Computed values

We ran MACE-MPA-0 (machine-learned potential) on RuNi3Si4 [Pm] and found that its cell volume is 101.0 Å³, its number of formula units Z is 1 and its volume per atom is 12.62 Å³.